MnCs2Te2 (space group Ibam, #72) | r2SCAN+rVV10 | Cs phonon band center: 54 cm-1 | Mn phonon band center: 151 cm-1 | Te phonon band center: 83 cm-1
Mo3InTe3 (space group P63/m, #176) | r2SCAN+rVV10 | mean vibrational frequency: 141 cm-1 | Debye temperature θ_D from the average phonon frequency: 270 K | widest gap in the phonon density of states: 0 cm-1 | zero-point energy: 26.2 meV atom⁻¹ | c_v at 298 K: 0.212 J/g·K
Cu8BaP4 (space group I4/m, #87) | DFT (r2SCAN) | Ba phonon band center: 73 cm-1 | Cu phonon band center: 136 cm-1 | P phonon band center: 273 cm-1
NaCl-type gadolinium monotelluride | r2SCAN+rVV10 | Gd phonon band center: 84 cm-1 | Te phonon band center: 117 cm-1
ZnTi2O10P2 (space group Fdd2, #43) | DFT (r2SCAN) | Zn phonon band center: 156 cm-1 | Ti phonon band center: 348 cm-1 | P phonon band center: 635 cm-1 | O phonon band center: 489 cm-1
Mg4TiN4 (space group P-1) | DFT (r2SCAN) | Mg phonon band center: 314 cm-1 | Ti phonon band center: 365 cm-1 | N phonon band center: 499 cm-1
SnZnBaF6 (space group P3, #143) | DFT (r2SCAN) | Ba phonon band center: 96 cm-1 | Zn phonon band center: 185 cm-1 | Sn phonon band center: 112 cm-1 | F phonon band center: 240 cm-1
GaK3O3 (space group C2/m, #12) | DFT (r2SCAN) | K phonon band center: 135 cm-1 | Ga phonon band center: 241 cm-1 | O phonon band center: 357 cm-1
NiCu4Si2S7 (space group P1, #1) | DFT (r2SCAN) | mean vibrational frequency: 243 cm-1 | Debye temperature θ_D from the average phonon frequency: 466 K | widest gap in the phonon density of states: 46 cm-1 | zero-point energy: 45.1 meV atom⁻¹ | c_v at 298 K: 0.513 J/g·K
MgSe2O7 (space group P-1) | DFT (r2SCAN) | Mg phonon band center: 306 cm-1 | Se phonon band center: 331 cm-1 | O phonon band center: 455 cm-1
C13H9CoNO5 (space group C2/c, #15) | r2SCAN+rVV10 | N phonon band center: 854 cm-1 | H phonon band center: 1656 cm-1 | Co phonon band center: 214 cm-1 | C phonon band center: 870 cm-1 | O phonon band center: 505 cm-1
HgC4N2H4Cl2 (space group C2/m) | r2SCAN+rVV10 | Hg phonon band center: 69 cm-1 | C phonon band center: 849 cm-1 | N phonon band center: 708 cm-1 | H phonon band center: 1674 cm-1 | Cl phonon band center: 140 cm-1